DFT results

Within PET-OMat-S (machine-learned potential), Ti3WZn2 in P4/mmm is found to have a unit cell volume (6 atoms) of 95.49 Å³.
Within LDA, cubic Laves phase LaNi2 is found to have a unit cell volume (Z = 8) of 366.6 Å³ and a volume per atom of 15.28 Å³.
Cu3 Li8 Sb4 in P-43m was studied in PBE, where its unit cell volume (15 atoms) equals 252.3 Å³.
Within HSE06, Au1 La1 Se2 in Pnnm is found to have a unit cell volume of 230.8 Å³, a number of atoms in the cell of 8 and a volume per atom of 28.86 Å³.
Within PBEsol, In4Al2PAs5 in P3m1 is found to have a unit cell volume of 310.0 Å³ and a number of atoms in the cell of 12.
Within PBEsol, Lu1 P1 Pd1 in Amm2 is found to have a unit cell volume (6 atoms) of 105.3 Å³.
Mo4 Ta3 in R3m was studied in PBEsol, where its unit cell volume (hexagonal axes, Z = 3) equals 340.1 Å³.
Within HSE06, PtCu in P4mm is found to have a unit cell volume (Z = 3) of 81.40 Å³.
Ga9 Ru5 Sr2 in I4/mmm was studied in r2SCAN, where its unit cell volume equals 527.7 Å³ and its number of formula units Z equals 2.
Within PET-OMat-S (machine-learned potential), Mn1 Pt1 Te2 in P-3m1 is found to have a unit cell volume (4 atoms) of 88.92 Å³.
Within r2SCAN+U, vanadyl arsenate in Cc is found to have a unit cell volume (28 atoms) of 367.1 Å³.
Ge2 Li4 N6 Sr3 in C2/m was studied in LDA, where its unit cell volume equals 375.8 Å³ and its number of formula units Z equals 2.
C4 Hg1 N4 S1 Se3 Zn1 in P1 was studied in MACE-MPA-0 (machine-learned potential) (remark: doubtful: it relaxed to a cell whose proportions differ from the given one's by over 8%), where its unit cell volume equals 349.8 Å³ and its number of formula units Z equals 1.
Within r2SCAN+D3(BJ), C12Cl8N4O2 in C2/m is found to have a unit cell volume (52 atoms) of 821.9 Å³.
Within PBE+U, K2LiV3F12 in R-3m is found to have a unit cell volume (hexagonal axes, 54 atoms) of 864.5 Å³.
HfSe5 in Cmcm was studied in rVV10, where its unit cell volume equals 644.5 Å³, its number of formula units Z equals 4 and its volume per atom equals 26.85 Å³.
Mg2 Y1 in Fd-3m was studied in PBEsol, where its unit cell volume (24 atoms) equals 607.6 Å³ and its volume per atom equals 25.32 Å³.
Pd6As2P in C2/m was studied in r2SCAN, where its unit cell volume equals 283.5 Å³ and its number of atoms in the cell equals 18.
Within r2SCAN+rVV10, Rb2NaTmCl6 in Fm-3m is found to have a unit cell volume of 1144 Å³, a number of formula units Z of 4 and a volume per atom of 28.61 Å³.
S2 Sn1 Ta1 in P63/mmc was studied in r2SCAN, where its unit cell volume equals 168.2 Å³ and its number of atoms in the cell equals 8.
Cd2 Se1 Te1 in C2 was studied in r2SCAN, where its unit cell volume equals 767.1 Å³ and its number of formula units Z equals 6.
Al3 Ga2 Sc1 in P4/mmm was studied in PBEsol, where its unit cell volume equals 199.1 Å³ and its number of atoms in the cell equals 12.
Within rev-vdW-DF2, Al2 C1 N1 O1 Sc1 in P3m1 is found to have a unit cell volume (Z = 1) of 69.42 Å³.
NbPt2Al3 in P4/mmm was studied in AM05, where its unit cell volume (Z = 1) equals 89.83 Å³.
Ag4SiSe4 in Cm was studied in r2SCAN, where its unit cell volume (18 atoms) equals 410.9 Å³ and its volume per atom equals 22.83 Å³.
Within PBEsol, Co2 Mn1 Pt9 in P4/mmm is found to have a unit cell volume of 170.7 Å³ and a number of formula units Z of 1.
Co2 Cu3 Mo3 in P-62m was studied in PBEsol, where its unit cell volume (8 atoms) equals 103.8 Å³.
Ba2CeGeO6 in Fm-3m was studied in PBEsol, where its unit cell volume equals 566.8 Å³ and its number of atoms in the cell equals 40.
Fe1 Sc1 Si1 in P-62m was studied in r2SCAN, where its unit cell volume equals 140.4 Å³ and its number of atoms in the cell equals 9.
Within r2SCAN, Co2 Cs1 O5 Rb1 in R3 is found to have a unit cell volume (hexagonal axes) of 571.0 Å³ and a number of atoms in the cell of 27.
SrSnS3 in C2/m was studied in r2SCAN, where its unit cell volume (20 atoms) equals 495.0 Å³.
Within PBEsol, Sb2 Y1 in P6/mmm is found to have a unit cell volume of 78.35 Å³ and a number of atoms in the cell of 3.